Crystal & Method & Remark & Result \\
\hline
Fm$\bar{3}$m NaF(100)/F$\bar{4}$3m TmNiSb(110), coincidence cell 2 & r2SCAN+rVV10 with HSE06 band edges & 4f levels left out & valence band discontinuity ΔE$_{v}$ (positive if higher in NaF) -6.97 eV; conduction band discontinuity ΔE$_{c}$ (positive if higher in NaF) 1.48 eV \\
F$\bar{4}$3m AlAs(100)/I$\bar{4}$2d SiO$_{2}$(001), coincidence cell 2 & r2SCAN+rVV10 with HSE06 band edges & - & valence band discontinuity ΔE$_{v}$ (positive if higher in AlAs) 4.27 eV; conduction band discontinuity ΔE$_{c}$ (positive if higher in AlAs) -1.57 eV \\
Fm-3m KH(100) on Fm-3m MgSe(100) & r2SCAN+rVV10 with HSE06 band edges & - & valence band discontinuity ΔE$_{v}$ (positive if higher in KH) -1.82 eV; conduction band discontinuity ΔE$_{c}$ (positive if higher in KH) 0.146 eV \\
Fdd2 PtF$_{4}$(010)/R$\bar{3}$c Al$_{2}$O$_{3}$(0001), coincidence cell 2 & r2SCAN+rVV10 with HSE06 band edges & - & valence band discontinuity ΔE$_{v}$ (positive if higher in PtF$_{4}$) -0.0541 eV; conduction band discontinuity ΔE$_{c}$ (positive if higher in PtF$_{4}$) -4.95 eV \\
Cmcm InVO$_{4}$(010)/R$\bar{3}$m KLaO$_{2}$(0001) & r2SCAN+rVV10 with HSE06 band edges & - & valence band discontinuity ΔE$_{v}$ (positive if higher in InVO$_{4}$) -3.69 eV; conduction band discontinuity ΔE$_{c}$ (positive if higher in InVO$_{4}$) -4.18 eV \\
R$\bar{3}$m RbLuSe$_{2}$(10$\bar{1}$4)/Pnnm InS(010) & r2SCAN+rVV10 with HSE06 band edges & - & valence band discontinuity ΔE$_{v}$ (positive if higher in RbLuSe$_{2}$) 0.26 eV; conduction band discontinuity ΔE$_{c}$ (positive if higher in RbLuSe$_{2}$) 1.03 eV \\
R$\bar{3}$c Al$_{2}$O$_{3}$(01$\bar{1}$2)/Fm$\bar{3}$m YN(100) & r2SCAN+rVV10 with HSE06 band edges & - & valence band discontinuity ΔE$_{v}$ (positive if higher in Al$_{2}$O$_{3}$) -2.71 eV; conduction band discontinuity ΔE$_{c}$ (positive if higher in Al$_{2}$O$_{3}$) 4.42 eV \\
I$\bar{4}$2d AgInSe$_{2}$(110)/F$\bar{4}$3m InAs(110) & hybrid DFT (HSE06) & not checked against measurements & valence band discontinuity ΔE$_{v}$ (positive if higher in AgInSe$_{2}$) -0.48 eV; conduction band discontinuity ΔE$_{c}$ (positive if higher in AgInSe$_{2}$) 0.12 eV \\
Fm$\bar{3}$m ZrO$_{2}$(110)/Pnma GdAlO$_{3}$(100) & r2SCAN+rVV10 with HSE06 band edges & 4f levels left out & valence band discontinuity ΔE$_{v}$ (positive if higher in ZrO$_{2}$) 1.16 eV; conduction band discontinuity ΔE$_{c}$ (positive if higher in ZrO$_{2}$) -0.682 eV \\
Fm$\bar{3}$m AgCl(110)/Ia$\bar{3}$ Gd$_{2}$O$_{3}$(110) & r2SCAN+rVV10 with HSE06 band edges & 4f levels left out & valence band discontinuity ΔE$_{v}$ (positive if higher in AgCl) 1.55 eV; conduction band discontinuity ΔE$_{c}$ (positive if higher in AgCl) -1.49 eV \\
Cmc2$_{1}$ Sr$_{2}$Nb$_{2}$O$_{7}$(010)/F$\bar{4}$3m AlP(110) & r2SCAN+rVV10 with HSE06 band edges & - & valence band discontinuity ΔE$_{v}$ (positive if higher in Sr$_{2}$Nb$_{2}$O$_{7}$) -3.31 eV; conduction band discontinuity ΔE$_{c}$ (positive if higher in Sr$_{2}$Nb$_{2}$O$_{7}$) -1.52 eV \\
Immm Li$_{2}$PdO$_{2}$(001)/R$\bar{3}$m Bi$_{2}$GeTe$_{4}$(0001) & r2SCAN+rVV10 with HSE06 band edges & - & valence band discontinuity ΔE$_{v}$ (positive if higher in Li$_{2}$PdO$_{2}$) -0.296 eV; conduction band discontinuity ΔE$_{c}$ (positive if higher in Li$_{2}$PdO$_{2}$) 2.61 eV \\